## In₂Al₃GaAs₄Sb₂ (#1)
r2SCAN+rVV10 results
electron effective mass: 0.08 electron masses